formula, symmetry, functional, G-modulus [GPa], modulus of elasticity [GPa]
PrTc4Si2, Cmmm, r2SCAN, 106, 263